First-principles data

Compound	Symmetry	Functional	Long-wavelength refractive index	Optical permittivity ε_opt	Real refractive index (589 nm)	Long-wavelength birefringence	Birefringence Δn at 589 nm	νd
K2Ge3Br8	C2/m	r2SCAN+rVV10 shifted to the HSE06 gap	2.09	4.35	2.19	0.047	0.061	14
Cs3NpO2Cl4	C2/c	r2SCAN+rVV10 shifted to the HSE06 gap	1.63	2.66	1.65	0.040	0.040	58